crystal & space group & system & functional & remark & result \\
\hline
Mg2SnSiP4 & I-4 & P 2p3/2 core level & HSE06 hybrid DFT & - & binding energy relative to the valence band maximum 127.36 eV \\
Ta$_2$ZnC & #166 & - & DFT (PBEsol) & - & formation energy from the elements -0.41 eV per atom \\
CsInBr$_2$ & #15 & - & r2SCAN meta-GGA & - & lowest zone-center optical phonon frequency (negative if imaginary) 23.80 cm-1; average electronic part of the relative permittivity 3.453; n$_∞$ (orientational average) 1.858 \\
TiN (100)/PrOI (001) contact & - & - & r2SCAN+rVV10 with HSE06 band edges & this method failed a lab check: a barrier's change between two metals on one substrate; 4f levels left out & barrier height Φ$_{Bn}$ 0.582 eV; barrier height Φ$_{Bp}$ 3.74 eV \\
La$_8$Bi$_5$Se & #82 & - & r2SCAN+rVV10 & - & volume 32.8 Å³/atom \\
glassy Si$_{35.4}$Al$_{2.3}$O$_{38.7}$N$_{23.7}$ & - & - & r2SCAN with HSE06's shift & a learned potential made the glass & computed band gap energy by the Tauc method 5.251 eV; optical constant n at 633 nm 1.666 \\
In2S & P31m & electrons & HSE06 + SOC & - & maximum power factor per unit relaxation time (PF/τ) at 300 K 11 ×10¹⁰ W/(m K² s); maximum power factor per unit relaxation time (PF/τ) at 600 K 32 ×10¹⁰ W/(m K² s); maximum power factor per unit relaxation time (PF/τ) at 900 K 49 ×10¹⁰ W/(m K² s) \\
SrBi$_6$O$_4$(PO$_4$)$_4$ & #2 & - & r2SCAN shifted to the HSE06 gap & - & long-wavelength index of refraction 2.01; high-frequency dielectric constant ε$_∞$ 4.04; real refractive index (589 nm) 2.06; long-wavelength birefringence 0.046; Δn(589 nm) 0.051; V-number 32 \\
La$_3$RuC$_4$ & #12 & - & r2SCAN meta-GGA & - & average partial charge on lanthanum by Bader partitioning 1.48 e; average partial charge on ruthenium by Bader partitioning -0.51 e; average partial charge on carbon by Bader partitioning -0.98 e \\
Mg2Pd3Au & Cmmm & - & r2SCAN meta-GGA & - & average partial charge on magnesium by Bader partitioning 1.60 e; average partial charge on palladium by Bader partitioning -0.85 e; average partial charge on gold by Bader partitioning -0.66 e \\
ZrNbCB & #123 & - & r2SCAN meta-GGA & - & density of electronic states g(E) within roughly 0.2 eV on either side of the Fermi level 0.203 states/eV per atom; mean Fermi speed 4.579 10⁵ m/s; Drude ħω_p (rms average over x, y and z) 3.340 eV; free-carrier plasma energy in the ab plane 3.386 eV; intraband plasma frequency ω$_p$ (E ∥ c) 3.246 eV; ρ$_{0λ}$ averaged over transport directions 24.74 10⁻¹⁶ Ω m² \\
Ag$_2$SiSSe$_2$ & #36 & - & LAK & - & median energy of optical transitions 5.619 eV \\
BaBiSbO$_6$ & #163 & $\mathrm{F_{O}}$ & HSE06 hybrid DFT & further charges may be stable & (+/0) charge transition level above the VBM 2.52 eV; (+/0) charge transition level below the CBM 0.84 eV; (0/-) charge transition level above the VBM 2.84 eV; (0/-) charge transition level below the CBM 0.52 eV \\
SrCdIn$_2$Sn & #107 & - & DFT (PBEsol) & - & formation energy from the elements -0.33 eV per atom \\
Ag$_2$CoI$_4$ & #121 & - & r2SCAN+U+rVV10 shifted to the HSE06 gap & - & long-wavelength index of refraction 2.11; high-frequency dielectric constant ε$_∞$ 4.47; real refractive index (589 nm) 2.22; long-wavelength birefringence 0.008; Δn(589 nm) 0.019; V-number 11 \\
C$_4$H$_{10}$N$_2$ & #14 & - & r2SCAN+rVV10 shifted to the HSE06 gap & - & long-wavelength index of refraction 1.62; high-frequency dielectric constant ε$_∞$ 2.61; real refractive index (589 nm) 1.63; long-wavelength birefringence 0.033; Δn(589 nm) 0.037; V-number 58 \\
Ni$_3$N (0001) on a BP (110) substrate & - & - & r2SCAN+rVV10 & - & minimum atom–atom distance between film and substrate 2.02 Å; interface dipole potential step ΔV -0.16 eV \\
La$_3$RhO$_7$ & #63 & - & HSE06 hybrid DFT & - & computed smallest direct gap 1.24 eV \\
Y$_8$AuAs$_3$Te$_4$ & #166 & - & r2SCAN+rVV10 & - & N(E$_F$) including spin-orbit coupling 0.50 per eV per atom \\
Ti$_{20}$PtCu$_{16}$P$_{24}$Te$_8$ & #164 & (0001) surface & r2SCAN meta-GGA & on (0001), next to Pt & E$_{FS}$(H$_2$O dissociation, adjacent fragments, r²SCAN) 0.42 eV \\
Sc$_3$NiAl$_3$Ge$_2$ & #189 & - & r2SCAN meta-GGA & - & interband imaginary permittivity ε″ at 3 eV 15; interband imaginary permittivity ε″ at 5 eV 11 \\
Cu2CdSnSe2S2 & C2 & electrons & HSE06 + SOC & - & maximum power factor per unit relaxation time (PF/τ) at 300 K 1.3 ×10¹⁰ W/(m K² s); maximum power factor per unit relaxation time (PF/τ) at 600 K 3.6 ×10¹⁰ W/(m K² s); maximum power factor per unit relaxation time (PF/τ) at 900 K 7.5 ×10¹⁰ W/(m K² s) \\
TaPd$_{15}$Sn$_4$ & #123 & 119Sn Mössbauer spectrum & r2SCAN meta-GGA & - & site-averaged isomer shift δ$_{IS}$ (CaSnO$_3$ or SnO$_2$ reference) 1.68 mm/s \\
ZrTe$_3$ (001) on a NiSb (10$\bar{1}$1) substrate & - & - & r2SCAN+rVV10 & - & work of separation per unit area 1.43 J m-2; minimum atom–atom distance between film and substrate 2.44 Å; junction contact potential 0.36 eV \\
V$_3$PdAu & #107 & - & r2SCAN meta-GGA & - & EFG tensor eigenvalue V$_{zz}$ for Pd -5.40 ×10²¹ V/m²; η$_Q$(Pd) 0.04; magnitude of e²qQ/h at the Pd site 86.2 MHz; highest NQR transition frequency for Pd 25.9 MHz \\
A15 Nb$_3$Si & - & - & r2SCAN meta-GGA & - & lattice vibrational free energy at 50 K 32 meV per atom; lattice vibrational free energy at 100 K 29 meV per atom; lattice vibrational free energy at 200 K 12 meV per atom; lattice vibrational free energy at 298 K -16 meV per atom; lattice vibrational free energy at 600 K -145 meV per atom; lattice vibrational free energy at 1000 K -375 meV per atom \\
BaPtSb & P-6m2 & (10-10) surface, ending in Pt over Sb & r2SCAN+rVV10 & - & work function Φ 4.98 eV \\
SrFeRhAs$_2$ & #5 & - & DFT-LDA & - & density of electronic states g(E) within roughly 0.4 eV on either side of the Fermi level 0.540 states/eV per atom \\
Tl$_2$UPu$_2$S$_6$ & #12 & - & r2SCAN+rVV10 & - & volume 28.8 Å³/atom \\
AmOBr & - & sheet & r2SCAN meta-GGA & - & total magnetic moment per atom 2.00 μB/atom \\
PdGa2Br6Cl2 & C2/m & - & r2SCAN+rVV10 & - & ΔE(VB1–VB2) 0.00 eV \\
anti-rutile Ti$_2$N & - & - & r2SCAN meta-GGA & - & CIE L* 76; CIELAB a* (+ red, − green) -2; colour coordinate b* 2; chroma in the CIE L*a*b* colour space 3 \\